{"formula": "TiGeSi", "sg": "P2", "xc": "r2SCAN+rVV10", "unit cell volume [Å³]": 178.2, "number of formula units Z": 4, "volume per atom [Å³]": 14.85}
{"formula": "AlGaP₂", "sg": "P3m1", "xc": "r2SCAN meta-GGA", "unit cell volume [Å³]": 245.0, "number of formula units Z": 3}
{"formula": "alpha-ThSi2-type LaGe2", "sg": "I41/amd", "xc": "r2SCAN meta-GGA", "unit cell volume [Å³]": 289.6, "number of formula units Z": 4, "volume per atom [Å³]": 24.13}
{"formula": "Pb₆PtNiSrBa", "sg": "Amm2", "xc": "PET-OMat-S (machine-learned potential)", "unit cell volume (20 atoms) [Å³]": 591.7}
{"formula": "SnGe", "sg": "P3m1", "xc": "PET-OMat-S (machine-learned potential)", "unit cell volume [Å³]": 241.5, "number of atoms in the cell": 8}
{"formula": "SiGe", "sg": "Imm2", "xc": "DFT (PBEsol)", "unit cell volume [Å³]": 257.4, "number of formula units Z": 6}
{"formula": "simple cubic As", "xc": "DFT (PBE)", "unit cell volume (1 atom) [Å³]": 20.42, "volume per atom [Å³]": 20.42}
{"formula": "SnSi₃O₈", "sg": "C2", "xc": "DFT (PBEsol)", "unit cell volume [Å³]": 375.2, "number of formula units Z": 2}
{"formula": "NiTi₂H₂", "sg": "I4/mmm", "xc": "r2SCAN meta-GGA", "unit cell volume [Å³]": 96.40, "number of atoms in the cell": 10, "volume per atom [Å³]": 9.640}
{"formula": "vacancy-ordered double perovskite WCs₂Cl₆", "sg": "Fm3̄m", "xc": "PET-MAD-S 1.6 (machine-learned potential)", "unit cell volume [Å³]": 1073, "number of atoms in the cell": 36}
{"formula": "B33 HfPt", "sg": "Cmcm", "xc": "DFT-LDA", "unit cell volume [Å³]": 143.2, "number of formula units Z": 4}
{"formula": "Y2RhAuAl4", "sg": "Amm2", "xc": "MS0", "unit cell volume [Å³]": 305.0, "number of formula units Z": 2}
{"formula": "Pt₂TiZrSi₂", "sg": "R3m", "xc": "SevenNet-0+D3(BJ) (machine-learned potential)", "unit cell volume (hexagonal axes) [Å³]": 318.2, "number of atoms in the cell": 18, "volume per atom [Å³]": 17.68}
{"formula": "Zn₂CuPd", "sg": "P4/mmm", "xc": "r2SCAN meta-GGA", "unit cell volume [Å³]": 53.16, "number of atoms in the cell": 4}
{"formula": "GaAlAu₂S₄", "sg": "I222", "xc": "BEEF-vdW", "remark": "doubtful: it relaxed to a cell whose proportions differ from the given one's by over 8%", "unit cell volume (16 atoms) [Å³]": 397.4}
{"formula": "Hg₃Mg₅", "sg": "P6₃/mcm", "xc": "PET-MAD-S 1.6 (machine-learned potential)", "unit cell volume [Å³]": 343.0, "number of formula units Z": 2, "volume per atom [Å³]": 21.44}